{"compound": "La2O2Te", "space_group": "I4/mmm", "system": "(101) surface, ending in half a plane of Te over O", "method": "r2SCAN", "change in distance of the outermost Te atoms from the slab midplane on relaxation [Å]": -0.27}
{"compound": "NASICON-type Li3In2(PO4)3", "space_group": "R-3", "system": "n-type conduction", "method": "r2SCAN+SOC", "300 K Seebeck coefficient when doped to 1e+18 carriers per cubic centimeter [μV/K]": -421, "300 K Seebeck coefficient when doped to 1e+19 carriers per cubic centimeter [μV/K]": -229, "300 K Seebeck coefficient when doped to 1e+20 carriers per cubic centimeter [μV/K]": -77}